Within r²SCAN, Al₂ZnPd₂ (P3̄m1, No. 164) is found to have a bulk modulus K of 135 GPa.

InGeSe₃ (P3̄1m, No. 162) was studied in a model fitted to full electron-phonon transport (PBEsol, on bands fitted to HSE06's), where its optimized power factor S²σ for electron doping (directional mean, model calibrated on full matrix elements) equals 5.7 μW/(cm K²).

The N(O) defect in Mo₃InLiO₈ (P3m1, No. 156) (site 3d at 0.5 0.5 0.32, in the growth that favours it most) was studied in r²SCAN with HSE06 band edges, where its formation energy in the +1 charge state with the Fermi level at the valence band maximum equals 0.74 eV, its formation energy in the 0 charge state with the Fermi level at the valence band maximum equals 1.34 eV and its formation energy in the -1 charge state with the Fermi level at the valence band maximum equals 2.49 eV.

Within r²SCAN+rVV10, AgMg2GaSe4 (I-42m) (at 300 K) is found to have a κph of 2.4 W m⁻¹ K⁻¹, a kL (no isotope scattering) of 2.5 W m⁻¹ K⁻¹, a polycrystalline lattice thermal conductivity (100 nm grain size) of 1.4 W m⁻¹ K⁻¹, a phonon thermal diffusivity of 1.6 mm²/s, an isochoric volumetric heat capacity of 1.53 MJ/(m³ K) and a heat-capacity-weighted relative anharmonic linewidth (% of phonon frequency) of 2.0.

Within HSE06 + spin-orbit coupling, holes in Nb3Sb2Te5 (I-43m) is found to have a 900 K Seebeck coefficient when doped to 1e+18 carriers per cubic centimeter of 664 μV K⁻¹, a 900 K Seebeck coefficient when doped to 1e+19 carriers per cubic centimeter of 547 μV K⁻¹, a 900 K Seebeck coefficient when doped to 1e+20 carriers per cubic centimeter of 350 μV K⁻¹ and a 900 K Seebeck coefficient when doped to 1e+21 carriers per cubic centimeter of 155 μV K⁻¹.

The V(Tl)× defect in TlRbAt₄ (I4mm, No. 107) (Tl-rich) was studied in r²SCAN+rVV10, where its E_f equals 1.86 eV.

Pd vacancy in PdSe2O5 (C2/c) (in equilibrium with the phases into which the crystal would decompose) was studied in r²SCAN+rVV10 with HSE06 band edges, where its formation energy (EF = Eg/2) equals 2.15 eV.

Ca₂Ba₂SbAsO (I4mm, No. 107) was studied in r²SCAN+rVV10, where its formation energy relative to the convex hull equals 8 meV per atom, its cohesive energy of the solid equals 4.46 eV atom⁻¹, its density equals 4.75 g/cm^3 and its formation energy per atom including spin-orbit coupling equals -1.952 eV atom⁻¹.

VAgNaBr₆ (C2, No. 5) was studied in HSE, where its calculated minimum vertical gap between the valence and conduction bands equals 1.03 eV.

GaFeNi₂ (P4/mmm, No. 123) was studied in r²SCAN, where its Vzz at the Ga nucleus equals 1.64 ×10²¹ V/m², its gallium electric field gradient (EFG) asymmetry parameter equals 0.00, its Ga quadrupolar coupling constant CQ (absolute value) equals 6.79 MHz and its frequency of the uppermost Ga NQR line equals 3.40 MHz.

Bi₆GeTe₁₀ (R3̄m, No. 166) was studied in HSE06 + spin-orbit coupling, where its thermopower of the undoped material at 300 K assuming DOS-proportional scattering equals -33 μV K⁻¹, its thermopower of the undoped material at 600 K assuming DOS-proportional scattering equals -43 μV K⁻¹ and its thermopower of the undoped material at 900 K assuming DOS-proportional scattering equals -54 μV K⁻¹.

HgCu₂SiSe₄ (Pmn2₁, No. 31) was studied in HSE06 + spin-orbit coupling, where its undoped Seebeck coefficient at 600 K equals -646 μV K⁻¹ and its undoped Seebeck coefficient at 900 K equals -431 μV K⁻¹.

Within r²SCAN, Ni₇Mg₂ (C2/m, No. 12) is found to have a shear modulus G of 70.9 GPa, a Young's modulus of 183 GPa, a Poisson ratio of 0.29, a density of 6.97 g/cm^3, a bulk modulus −V(∂P/∂V) of 147 GPa and a universal anisotropy index A^U of 0.43.

C₁₆H₁₈ClN₃O (P1̄, No. 2) was studied in r²SCAN+rVV10, where its 2p orbital population per C atom (occupied states) equals 2.8, its centroid of the occupied C 2p PDOS (E_VBM = 0) equals -5.31 eV, its 1s orbital population per H atom (occupied states) equals 0.7, its centroid of the occupied H 1s PDOS (E_VBM = 0) equals -5.82 eV, its 2p orbital population per O atom (occupied states) equals 4.7 and its centroid of the occupied O 2p PDOS (E_VBM = 0) equals -3.76 eV.

Sn₈IrLa₄ (Pmm2, No. 25) was studied in r²SCAN, where its bulk modulus K equals 58 GPa.

Within r²SCAN + spin-orbit coupling, AuNiSe₂ (R3̄m, No. 166) is found to have an orbital contribution to the Ni magnetic moment with spins oriented along the c axis of 0.046 μ_B and an orbital moment μL of Ni for spins parallel to the a axis of 0.046 μ_B.